Compound; Space group; Method; Remark; Result
Sc₃Hf₃FeTe₂; Amm2; PBE; -; conventional cell volume (18 atoms) 383.2 Å³
SrMgAsF; P4/nmm; r2SCAN; -; "volume of the conventional unit cell 166.2 Å³; number of atoms in the cell 8"
ScGaAlInN4; Pm; r2SCAN; -; "unit cell volume 103.1 Å³; number of atoms in the cell 8"
MnSe; R3̄m; HSE06; -; "cell volume (hexagonal axes) 121.9 Å³; number of formula units Z 3"
ScFe₃Ge₂; P6/mmm; r2SCAN; -; "volume of the conventional unit cell 87.18 Å³; number of formula units Z 1; volume per atom 14.53 Å³"
Ca₂HgAsP; Cmc2₁; HSE06; -; unit cell volume (Z = 4) 493.4 Å³
CaCoO2; Cmmm; PBEsol; doubtful; "cell volume 189.3 Å³; number of formula units Z 4"
FeN₃O₃Br; P6₃mc; HSE06+D3; -; "conventional cell volume 294.1 Å³; number of atoms in the cell 16"
Sc₄TeS₄; I4/m; r2SCAN; -; "unit-cell volume 379.6 Å³; number of atoms in the cell 18"
Ga₂AlN₃; Imm2; HSE06; -; "volume of the conventional unit cell 132.5 Å³; number of atoms in the cell 12"
hexagonal ZnSe; -; revPBE; -; "cell volume (4 atoms) 96.60 Å³; volume per atom 24.15 Å³"
Mn; P6₃/mmc; PBEsol; -; "unit cell volume 62.50 Å³; number of atoms in the cell 6"
SiC; Cmc2₁; r2SCAN; -; "unit cell volume 419.6 Å³; number of atoms in the cell 40"
HfTi₄CN₄; Imm2; PET-MAD-S 1.6 (machine-learned potential); -; "volume of the unit cell 203.3 Å³; number of formula units Z 2"
NaLiCl2; P4/mmm; PBEsol; -; "unit cell volume 77.32 Å³; number of formula units Z 1; volume per atom 19.33 Å³"
Ti₄C₃N; Pm3̄m; PBEsol; -; "unit-cell volume (Z = 1) 77.79 Å³; volume per atom 9.724 Å³"
SrBiO3; R-3; r2SCAN; -; "unit cell volume (hexagonal axes, Z = 6) 470.4 Å³; volume per atom 15.68 Å³"
K₃Na₂LiTeO₆; Cc; r2SCANh; -; "cell volume V (52 atoms) 735.8 Å³; volume per atom 14.15 Å³"
PbZrSe₃; P6₃/mmc; PBEsol; -; "conventional cell volume 257.0 Å³; number of atoms in the cell 10"
GdRhTe; F4̄3m; r2SCAN; -; unit cell volume (Z = 4) 280.4 Å³
LaAuZn₂Si; Imm2; PET-OMAD-S (machine-learned potential); -; "cell volume 187.0 Å³; number of atoms in the cell 10; volume per atom 18.70 Å³"
KAu₂PuBr₈; P1̄; r2SCAN+rVV10; -; unit cell volume (Z = 1) 389.6 Å³
MgNiF₆; R3̄; r2SCAN+U; -; "unit cell volume (hexagonal axes, 24 atoms) 263.3 Å³; volume per atom 10.97 Å³"
Ca₃Cd₂As₂Se₂; R3̄m; r2SCAN+rVV10; -; "volume of the unit cell (hexagonal axes, 27 atoms) 669.9 Å³; volume per atom 24.81 Å³"